We ran SevenNet-l3i5 (machine-learned potential) on monoclinic Li4TeSeS4 [C2/m] (remark: doubtful: it relaxed to a cell whose proportions differ from the given one's by over 8%) and found that its unit cell volume is 388.9 Å³ and its number of formula units Z is 2.

We ran r2SCAN+rVV10 on monoclinic Sn2CuO3 [P21/c] and found that its unit cell volume (Z = 12) is 982.1 Å³ and its volume per atom is 13.64 Å³.

When WSTe [P3m1] is calculated with PBE+D3(BJ), the unit cell volume is 246.5 Å³, the number of formula units Z is 4 and the volume per atom is 20.54 Å³.

We ran DFT (PBE) on cubic mercury difluoride [Fm-3m] and found that its unit cell volume is 178.9 Å³, its number of atoms in the cell is 12 and its volume per atom is 14.91 Å³.

When orthorhombic AlMgZr2 [Cmmm] is calculated with DFT (PBEsol), the unit cell volume is 159.4 Å³ and the number of atoms in the cell is 8.

We ran DFT (r2SCAN) on monoclinic Rb2CsAsF6 [P21/c] and found that its unit cell volume (20 atoms) is 418.0 Å³.

We ran PBE+D3(BJ) on trigonal Nb2Bi4Te5Se [P3m1] and found that its unit cell volume is 322.3 Å³, its number of formula units Z is 1 and its volume per atom is 26.86 Å³.

When trigonal Cd2SnPb3Se6 [P-3m1] is calculated with DFT (PBEsol), the unit cell volume (24 atoms) is 622.7 Å³.

When Ba4SSe3 [Pmmm] is calculated with WC, the unit cell volume is 275.7 Å³ and the number of atoms in the cell is 8.

We ran r2SCAN+rVV10 on rhombohedral cadmium carbodiimide [R-3m] and found that its unit cell volume (hexagonal axes) is 156.1 Å³ and its number of atoms in the cell is 12.

We ran r2SCAN+rVV10 on monoclinic VPS4 [C2/m] and found that its unit cell volume is 493.7 Å³ and its number of formula units Z is 4.

We ran MS2 on YAu5 [P4/mmm] and found that its unit cell volume (6 atoms) is 112.5 Å³ and its volume per atom is 18.76 Å³.

When TaHf2NbGe4 [Pmmm] is calculated with DFT (PBEsol), the unit cell volume is 138.4 Å³, the number of atoms in the cell is 8 and the volume per atom is 17.30 Å³.

We ran DFT (r2SCAN) on YBiHf2O8 [Fmm2] and found that its unit cell volume is 577.9 Å³ and its number of atoms in the cell is 48.

When rhombohedral Pd2CoNiTe6 [R3] is calculated with DFT (r2SCAN), the unit cell volume (hexagonal axes) is 699.0 Å³ and the number of atoms in the cell is 30.

When tetragonal RuTiSr2O6 [P4/mmm] is calculated with PET-OMat-S (machine-learned potential), the unit cell volume (10 atoms) is 123.3 Å³ and the volume per atom is 12.33 Å³.